First-principles data

r2SCAN+rVV10 run on RbSnIBr2 in Pnma finished: unit cell volume (Z = 4) = 765.2 Å³
r2SCAN+U+rVV10 run on ordered Cs0.5Na0.5FeI4 in P-3 finished: unit cell volume = 489.0 Å³, number of atoms in the cell = 12, volume per atom = 40.75 Å³
DFT (PBE) run on PbSrHfZrO6 in F-43m finished: volume of the conventional unit cell = 579.6 Å³, number of atoms in the cell = 40, volume per atom = 14.49 Å³
DFT (r2SCAN) run on MgP2N4 in I-4 finished: volume of the conventional unit cell (14 atoms) = 150.9 Å³, volume per atom = 10.78 Å³
DFT (r2SCAN) run on BeCO3 in R-3c finished: unit-cell volume (hexagonal axes) = 214.2 Å³, number of formula units Z = 6
DFT (PBEsol) run on ZrTa5C3Ge3 in P3m1 finished: volume of the unit cell (Z = 1) = 203.1 Å³
EAM (force field) run on Cu4CoAl5 in P4/mmm finished: unit-cell volume = 137.9 Å³, number of formula units Z = 1, volume per atom = 13.79 Å³
EAM (force field) run on AuAgCu in I4mm finished: volume of the unit cell (Z = 2) = 92.55 Å³, volume per atom = 15.43 Å³
DFT (LDA) run on ZrSiO4 in F-43m finished: conventional cell volume = 548.0 Å³, number of atoms in the cell = 24
DFT (r2SCAN) run on SrCa2As2P in Amm2 finished: unit cell volume (24 atoms) = 650.2 Å³
DFT (r2SCAN) run on α-Ti finished: cell volume = 34.62 Å³, number of atoms in the cell = 2
r2SCAN+rVV10 run on TiSi2(BH4)4F8 in F-43m finished: volume of the conventional unit cell = 1307 Å³, number of formula units Z = 4, volume per atom = 10.54 Å³
PET-OMAD-S (machine-learned potential) run on Ta8Zn in I4/mmm finished: cell volume = 310.9 Å³, number of atoms in the cell = 18
DFT (LDA) run on ScZrW2MoC5 in Pm finished: cell volume V (20 atoms) = 213.4 Å³
MACE-MPA-0 (machine-learned potential) run on NaLiLa2Sn4O12 in Pm finished: unit cell volume = 262.8 Å³, number of formula units Z = 1, volume per atom = 13.14 Å³
hybrid DFT (HSE06) run on ordered Sn0.125Ge0.75Si0.125 in I-4 finished: volume of the unit cell = 381.4 Å³, number of atoms in the cell = 16
PET-OMAD-S (machine-learned potential) run on CsCuBr2I in I4/mmm finished: unit cell volume = 634.6 Å³, number of formula units Z = 4
r2SCAN+U run on Mg3MnO4 in Cmmm finished: unit cell volume (16 atoms) = 156.0 Å³, volume per atom = 9.750 Å³
DFT (r2SCAN) run on Gd2RuO5 in C2/m finished: volume of the unit cell = 437.4 Å³, number of atoms in the cell = 32
SevenNet-l3i5 (machine-learned potential) run on Mo4AlS8 in F-43m finished: unit cell volume (52 atoms) = 946.0 Å³
DFT (r2SCAN) run on Lu2In in Pnma finished: volume of the conventional unit cell (12 atoms) = 315.4 Å³
DFT (r2SCAN) run on Sc5Co4Ga in P4/mmm finished: cell volume (10 atoms) = 163.0 Å³
PET-OMat-S (machine-learned potential) run on Ru5Ni2Ge4 in P3m1 finished: unit cell volume = 156.4 Å³, number of atoms in the cell = 11, volume per atom = 14.22 Å³
SevenNet-l3i5 (machine-learned potential) run on Ba2Ag2CoO2Se2 in I4/mmm finished: unit-cell volume = 370.0 Å³, number of formula units Z = 2